Computed values

According to a learned potential, amorphous 77.3SiO2-22.7Y2O3 (mol%) has a density ρ of 3.371 g/cm³, an atomic density (N) of 71.791 atoms/nm³ and an average cation CN of 4.933.

According to MACE-MPA-0 (machine-learned potential), As2 Cu1 Sb1 (I-42d, no. 122) has an isotropic shear modulus μ (Hill approximation) of 17.10 GPa, a Young's modulus E in the Hill approximation of 47.01 GPa, an elastic stiffness coefficient c11 of 75.94 GPa, an elastic stiffness coefficient c12 of 54.86 GPa, an elastic stiffness coefficient c13 of 54.98 GPa and an elastic stiffness coefficient c33 of 81.45 GPa.

According to r2SCAN, C6 Cs2 K4 Pd3 (C2221, no. 20) (temperature: 300) has a highest principal lattice thermal conductivity (LTC) at room temperature from an r2SCAN phonon BTE calculation of 2.86 W/m-K, a direction-averaged phonon thermal conductivity of the isotopically pure crystal at room temperature from the Boltzmann transport equation with r2SCAN of 2.03 W/m-K, a four-phonon contribution to the total scattering rate of heat-carrying phonons at room temperature (BTE, r2SCAN) of 23.0 %, a phonon mean free path at which the normalized cumulative κ_L reaches 0.5 (BTE with r2SCAN, T = 300 K) of 5.7 nm, a κ_L along a at room temperature (BTE, r2SCAN) of 2.86 W/m-K and a lattice thermal cond. κ_latt ∥ b (T = 300 K, r2SCAN, Boltzmann eq.) of 2.81 W/m-K.

At the r²SCAN with HSE06 band edges level, a nitrogen-site vacancy (V_N) in B1 Ca3 N3 (P4/mmm, no. 123) (crystallographic site 1c, frac. coords. [0.5, 0.5, 0]) (remark: further charges may be stable) shows a photoluminescence linewidth at room temperature for recombination of a valence-band hole with the defect in charge state +1 of 0.40 eV.

At the r2SCAN level, Mn1 Ni2 (Cmcm, no. 63) shows an occupation n_3d per Mn atom of 5.7, an occupied Mn 3d band center relative to the Fermi level of -2.57 eV, an occupation n_3d per Ni atom of 8.8 and an occupied Ni 3d band center relative to the Fermi level of -2.12 eV.

At the DD-RSH-CAM level, hydrogen in an interstitial position (H_i) in O12 Tm6 U1 (R-3, no. 148) (remark: further charges may be stable; 4f levels left out) shows an ε(0/+) − E_v of 4.22 eV, an E_c − ε(0/+) of 1.08 eV, an ε(-/0) − E_v of 4.70 eV and an E_c − ε(-/0) of 0.59 eV.

According to r²SCAN with HSE06 band edges, antimony incorporated on the germanium sublattice (Sb_Ge) in clinopyroxene CaZnGe2O6 (remark: further charges may be stable) has a ZPL position for hole capture by a center of charge -1 of 3.39 eV, an E_rel (h⁺ capture at q = -1) of 1.24 eV, an avg. phonon energy (h⁺ capture at q = -1) of 53 meV, a HR factor S, lower limit (h⁺ capture, charge state -1) of 23.5 and an E_em (radiative h⁺ capture, initial charge -1) of 2.16 eV.

At the r²SCAN+rVV10 level, Ba2SrTe2 (P4/mbm) shows a ΔH_f of -1.65 eV/atom.

At the r²SCAN-L level, Pd3 Pt1 Sn8 (Pm-3m, no. 221) shows a ΔH_f of -0.32 eV/atom.

According to PBEsol, Ce1 Co1 Rh1 Si1 Sn1 (Imm2, no. 44) has a net magnetic moment μ of 0.00 Bohr magnetons per atom.

At the r²SCAN+D3(BJ)-ATM level, LiAlI4 (lithium tetraiodoaluminate) (I-4, no. 82) ((100) in-plane biaxial strain of -1.5%, no out-of-plane cell relaxation) shows a theoretical bandgap of 4.02 eV.

At the r2SCAN level, Cu1 Dy3 Se7 Sn1 (P63, no. 173) (temperature: 300 K) shows a cubic anharmonic force as a percentage of the harmonic force at classical thermal displacements of 19, a Γ_4ph as a percentage of Γ_total for heat-carrying phonons of 14 and a tunnelling contribution as a percentage of thermal conductivity of 26.

According to r2SCAN, a neutral molybdenum-site vacancy (V_Mo) in Mo1 Pt2 (Immm, no. 71) (molybdenum chemical potential at its upper limit) has a formation energy before geometry optimization of 2.51 eV.

At the HSE06 level, the (100) surface of Au3CuIn (Pmmn) (8.3 Å film) shows a theoretical bandgap of 0.00 eV.

At the r2SCAN level, Li1 Na3 O5 Te1 (P-1, no. 2) shows a stiffness matrix element C45 of -1.7 GPa, a stiffness matrix element C46 of -0.1 GPa and a stiffness matrix element C56 of 5.5 GPa.

At the r²SCAN+rVV10 with HSE06 band edges level, Sm on Cu's site in sulvanite-type Cu3VTe4 (P-43m) (in the growth that favours it most) shows an energy of formation for net charge +2 with the electron chemical potential at the VBM of 1.84 eV, an energy of formation for net charge +1 with the electron chemical potential at the VBM of 1.97 eV, an energy of formation for net charge 0 with the electron chemical potential at the VBM of 2.54 eV and an energy of formation for net charge -1 with the electron chemical potential at the VBM of 3.37 eV.